First-principles data

MACE-MPA-0 (machine-learned potential) run on tetragonal Ca3Mg4La (space group P4/mmm) finished: unit-cell volume = 249.7 Å³, number of formula units Z = 1, volume per atom = 31.22 Å³
PET-OMAD-S (machine-learned potential) run on monoclinic lithium azide (space group C2/m) finished: unit-cell volume = 84.63 Å³, number of formula units Z = 2
HSE06 hybrid DFT run on Nb4Mo3Pt (space group Pmmm) finished: unit-cell volume (Z = 1) = 131.7 Å³
PET-OMAD-S (machine-learned potential) run on monoclinic tungstia (space group P2_1/c) finished: conventional cell volume = 218.9 Å³, number of formula units Z = 4
DFT (PBEsol) run on hexagonal MgZnSn (space group P6_3/mmc) finished: unit-cell volume = 121.2 Å³, number of formula units Z = 2, volume per atom = 20.20 Å³
rev-vdW-DF2 run on monoclinic Ge4Se3Te (space group P2_1/m) finished: unit cell volume = 395.6 Å³, number of formula units Z = 2
PET-OMat-S (machine-learned potential) run on tetragonal HfNbCSi (space group P4/mmm) finished: unit cell volume = 60.45 Å³, number of formula units Z = 1
DFT (PBEsol) run on monoclinic Ru4PtRh3Co6 (space group Pm) finished: conventional cell volume (Z = 1) = 175.1 Å³, volume per atom = 12.51 Å³
r2SCAN meta-GGA run on trigonal Mg2In2S5 (space group P-3m1) finished: unit cell volume = 205.3 Å³, number of atoms in the cell = 9, volume per atom = 22.81 Å³
r2SCAN meta-GGA run on monoclinic Ag3InF6 (space group P2_1/c) finished: unit cell volume (20 atoms) = 296.0 Å³
PET-MAD-S 1.6 (machine-learned potential) run on orthorhombic V6MoW3 (space group Amm2) finished: volume of the unit cell = 288.5 Å³, number of formula units Z = 2
r2SCAN+rVV10 run on trigonal HfWS2Te2 (space group P3m1) finished: conventional cell volume (Z = 1) = 142.6 Å³
rev-vdW-DF2 run on trigonal InBNSb (space group P3m1) finished: cell volume V = 71.77 Å³, number of formula units Z = 1, volume per atom = 17.94 Å³
PET-MAD-S 1.6 (machine-learned potential) run on monoclinic hafnium(IV) sulfide (space group P2_1/c) finished: volume of the unit cell (12 atoms) = 243.9 Å³
DFT-LDA run on HgPbBi2 (space group P4/mmm) finished: unit cell volume (Z = 1) = 111.1 Å³
rVV10 run on triclinic C6H5ClN2 (space group P-1) finished: volume of the unit cell (28 atoms) = 316.9 Å³, volume per atom = 11.32 Å³
PET-OMAD-S (machine-learned potential) run on InGaAl2N4 (space group R3m) finished: unit cell volume (hexagonal axes, 24 atoms) = 285.8 Å³, volume per atom = 11.91 Å³
r2SCAN meta-GGA run on tetragonal Ba4Sr3Mg (space group P4/mmm) finished: volume of the unit cell = 458.7 Å³, number of atoms in the cell = 8, volume per atom = 57.34 Å³
PET-OMat-S (machine-learned potential) run on Ni4SiGe3 (space group Cm) finished: volume of the conventional unit cell (16 atoms) = 213.2 Å³
SevenNet-0 (machine-learned potential) run on RbNa3Ga4H4 (space group Pm) finished: volume of the unit cell = 249.8 Å³, number of formula units Z = 1, volume per atom = 20.82 Å³
GFN1-xTB (tight binding) run on tetragonal SnGe9Si2 (space group P-4m2) finished: conventional cell volume = 294.1 Å³, number of atoms in the cell = 12
DFT-LDA run on orthorhombic Ca5Sc3 (space group Cmmm) finished: volume of the conventional unit cell = 478.0 Å³, number of formula units Z = 2
rMS-RPBEl run on orthorhombic Al4CS4 (space group Cmc2_1) finished: volume of the conventional unit cell = 730.2 Å³, number of formula units Z = 4
r2SCAN meta-GGA run on orthorhombic Zr2Se (space group Cmcm) finished: cell volume = 263.3 Å³, number of formula units Z = 4, volume per atom = 21.94 Å³
DFT (PBE) run on Ba2ZnAsBi (space group Ima2) finished: cell volume = 697.4 Å³, number of formula units Z = 4
r2SCAN meta-GGA run on C15 YFe2 (space group Fd-3m) finished: volume of the conventional unit cell (24 atoms) = 398.6 Å³, volume per atom = 16.61 Å³
MACE-MPA-0 (machine-learned potential) run on B20 manganese silicide finished: unit cell volume = 94.13 Å³, number of atoms in the cell = 8, volume per atom = 11.77 Å³
GFN1-xTB (tight binding) run on cubic Si5Ge3 (space group P-43m) finished: unit-cell volume = 182.7 Å³, number of formula units Z = 1, volume per atom = 22.84 Å³
r2SCAN meta-GGA run on CuMgZnAlTe4 (space group I-4) finished: unit cell volume = 467.6 Å³, number of atoms in the cell = 16
r2SCAN+U run on monoclinic Na2Cu2B12O21 (space group C2/c) finished: volume of the conventional unit cell = 1550 Å³, number of atoms in the cell = 148
PET-OMat-S (machine-learned potential) run on cubic CdSc3N (space group Pm-3m) finished: unit cell volume = 89.69 Å³, number of atoms in the cell = 5
HSE06 hybrid DFT run on Sr2MgAl (space group R3m) finished: unit-cell volume (hexagonal axes, Z = 3) = 476.6 Å³